## AgCdAlTe3 (Cm)
ensemble Monte Carlo (on r2SCAN's valleys corrected by HSE06) results
mean velocity of electrons over their first 50 nm at 20 kV/cm: 1.43 10⁷ cm/s
drift velocity of electrons at 20 kV/cm: 1.265 10⁷ cm/s